orthorhombic Ti4ZnCoN2 (Amm2, No. 38) / HISS (remark: doubtful: the cell and its end members may not have kept one structure) / energy of mixing from Ti2ZnN and Ti2CoN in the Cmcm structure: -1.039 meV/atom